| Formula | Symmetry | Method | Result |
|---|---|---|---|
| Ge2STe | P4/mmm | PBEsol | volume of the unit cell (4 atoms) 90.75 Å³ |
| W2Ti2S5Te3 | Cm | PBE+D3(BJ) | unit cell volume 483.4 Å³; number of atoms in the cell 24; volume per atom 20.14 Å³ |